At the r²SCAN level, Au4MgSi3Sr2 (space group P-4m2, #115) shows a B0 of 87 GPa.
According to r²SCAN, Au4PbP10 (space group R3m) has an E(VB) − E(VB−1) of 0.15 eV.
According to r2SCAN+rVV10 with HSE06 band edges, C15 MgCu2(111)/cubic BaSnO3(100), fit 2 (remark: this method failed a lab check: a barrier's change between two metals on one substrate) has an n-type Schottky barrier height of -0.446 eV and a p-type Schottky barrier height of 3.03 eV.
At the PBE0 level, β-CdTeO3 (space group Pnma) (on the r2SCAN structure) shows a calculated VBM–CBM gap of 4.55 eV. In experiments on CdTeO3 (phase not stated), the band gap is 3.9 eV (direct).
At the GGA-PBEsol level, H3Y (space group Pmmn, #59) shows a calculated lowest direct band-gap energy E_dir of 0.779 eV. Experimentally, H3Y (hexagonal, P-3c1) has an optical gap of 2.63 eV.
At the r2SCAN+rVV10 level, C14H12CdN4O5S2 (space group C2/c, #15) shows a C11 of 34.2 GPa, a C12 of 18.9 GPa, a C13 of 17.4 GPa, a C22 of 36.1 GPa, a C23 of 11.9 GPa and a C33 of 21.2 GPa.
According to r²SCAN, CuO6Sr2Ta (space group C2/m, #12) has a B of 93.8 GPa.
At the r²SCAN level, Ga4Ru3Y2 (space group Fmmm, #69) (remark: metallic, and in good metals electrons carry most of the heat) shows a K/G of 2.98, a longitudinal wave speed cL of 4.58 km/s, a speed of sound (transverse waves) of 2.20 km/s, a mean sound speed of 2.48 km/s, a ΘD of 282 K and a theoretical minimum κL of 0.73 W/m·K.
According to LAK, TaWNb2C4 (space group Pmm2) (on the lattice of TaWMo2C4) has a mean density of states in a window of roughly ±0.2 eV centred on EF of 0.572 states/eV per atom.
According to r2SCAN with HSE06 band edges, the O vacancy in O3W (space group Pbcm, #57) (Wyckoff 4d, x = 0.5, y = 0.74, z = 0.25, most favourable chemical potentials for this defect) (remark: further charges may be stable; The perfect crystal gains by a distortion that a defect or a carrier set off in another calculation, so it is probably unstable at 0 K, and these numbers are for the undistorted form) has an E_form at the VBM (q = +2) of -3.74 eV, an E_form at the VBM (q = +1) of -1.00 eV and an E_form at the VBM (q = 0) of 1.74 eV.
At the HSE level, AgCuSiTe4Zn (space group I-4, #82) (remark: without LO-TO splitting) shows a highest optical phonon frequency at Γ of 357 cm-1.
According to PET-OMat-S (machine-learned potential), Ag3As2AuBa4P2 (space group Imm2, #44) has a volume per atom of 27.6 Å3/atom.